Task: estimate the r2SCAN+U result for Ni₂Co(PO₄)₂ in P2₁.
Answer: 44 component of the elastic stiffness tensor in Voigt notation 69.6 GPa, 55 component of the elastic stiffness tensor in Voigt notation 55.2 GPa, 66 component of the elastic stiffness tensor in Voigt notation 52.8 GPa, 15 component of the elastic stiffness tensor in Voigt notation -25.6 GPa, 25 component of the elastic stiffness tensor in Voigt notation -16.8 GPa and 35 component of the elastic stiffness tensor in Voigt notation -18.7 GPa

Task: estimate the r2SCAN result for Cs₄Hf₁₀Zr₄C₇O₁₄ in R3.
Answer: mass per unit volume 7.89 g/cm³, signed distance to the hull of all other phases (positive above) 51 meV per atom, cohesion energy 7.04 eV atom⁻¹ and DOS at the Fermi level 0.12 per eV per atom

Task: estimate the r2SCAN result for melilite-type La₂Be₂GeO₇ (at a temperature of 600 K).
Answer: ω at 50% κph accumulation (100 nm grains) 69 1/cm and ω at 90% κph accumulation (100 nm grains) 254 1/cm

Task: estimate the r2SCAN result for Ba₃AlHO₄ in Pnma.
Answer: mean force-constant self-term for Ba 99 N/m, mean force-constant self-term for Al 469 N/m, mean force-constant self-term for O 163 N/m and mean force-constant self-term for H 29 N/m

Task: estimate the r2SCAN+rVV10 result for Mn2CrVTe6 in R3.
Answer: ρλ product along the least favorable axis 97.4 ×10⁻¹⁶ Ω m² and spin polarization of the current 39 %

Q: What does HSE06 give for interstitial Si in tetragonal SiS2 in I-42d (remark: further charges may be stable)?
A: The trap level Et − Ev (-/2-) is 3.35 eV and the trap depth Ec − Et (-/2-) is 0.85 eV.

Task: estimate the PBEsol result for V₃GaC in Cmcm (under 1.5 GPa).
Answer: mean atomic volume 11.8 Å³/atom

Q: What does r2SCAN shifted to the HSE06 gap give for CsRbRu2O8 in C2/m?
A: The theoretical offset of the absorption onset above the band gap is 0.00 eV, the photon energy hν at the 10 per micron onset of direct absorption is 1.58 eV, the direct absorption coefficient at 589 nm is 3.8 per μm and the theoretical maximum power conversion efficiency of a 0.5 μm thick solar cell from direct absorption is 22.3 %.

Task: estimate the r2SCAN result for Sc₆PtGa₅ in Cmmm.
Answer: number of electrons in occupied 3d states per Sc atom 1.9, mean energy of the filled scandium 3d states measured from the Fermi level -2.30 eV, number of electrons in occupied 5d states per Pt atom 8.9, mean energy of the filled platinum 5d states measured from the Fermi level -3.91 eV, number of electrons in occupied 4s states per Ga atom 1.2 and mean energy of the filled gallium 4s states measured from the Fermi level -6.87 eV

Task: estimate the r2SCAN+rVV10 result for MgSb in Pbca.
Answer: E_f -0.37 eV atom⁻¹

Q: What does r2SCAN+U give for Gd₃U₂O₁₀ in Cm?
A: The CBM effective mass is 5.90 mₑ.

Task: estimate the r2SCAN+rVV10 shifted to the HSE06 gap result for C₁₃H₁₄N₄S in Pc.
Answer: long-wavelength refractive index 1.79, high-frequency relative permittivity 3.21, n at 589 nm 1.84, long-wavelength birefringence 0.123, birefringence value (Δn) at λ = 589 nm 0.137 and Vd 23